DFT results

compound	space group	theory	result
platinum gallium telluride Pt₃GaTe₂	#194	r2SCAN meta-GGA	conventional cell volume 257.3 Å³; number of atoms in the cell 12
lanthanum nickel gallium silicide La₂Ni₄GaSi	#164	r2SCAN meta-GGA	conventional cell volume 142.9 Å³; number of formula units Z 1; volume per atom 17.86 Å³
intermetallic Gd₂Co₆Ni₁₁	#166	DFT (PBE)	conventional cell volume (hexagonal axes) 725.6 Å³; number of atoms in the cell 57; volume per atom 12.73 Å³
Sn₂BrI₃	#156	BLYP+D3	conventional cell volume 249.8 Å³; number of formula units Z 1; volume per atom 41.64 Å³
intermetallic AgY₂	#123	PET-MAD-S 1.6 (machine-learned potential)	conventional cell volume 162.4 Å³; number of formula units Z 2
strontium tungsten germanide SrW₄Ge	#139	r2SCAN meta-GGA	conventional cell volume (Z = 4) 453.8 Å³; volume per atom 18.91 Å³
intermetallic Ta₂Nb₃Mn	#166	SOGGA	conventional cell volume (hexagonal axes) 300.8 Å³; number of formula units Z 3
potassium ruthenium oxide K₂RuO₂	#139	r2SCAN meta-GGA	conventional cell volume 218.1 Å³; number of formula units Z 2; volume per atom 21.81 Å³
Cr2GaC MAX phase	P63/mmc	MACE-MPA-0 (machine-learned potential)	conventional cell volume 89.74 Å³; number of formula units Z 2; volume per atom 11.22 Å³
sodium beryllium tin phosphide Na₂BeSnP₂	#156	r2SCAN meta-GGA	conventional cell volume (6 atoms) 128.0 Å³; volume per atom 21.33 Å³
gold silicide Au₆Si	#123	AM05	conventional cell volume 121.8 Å³; number of formula units Z 1; volume per atom 17.40 Å³
CdMgGe₂P₄	#82	MS0	conventional cell volume 355.0 Å³; number of atoms in the cell 16; volume per atom 22.19 Å³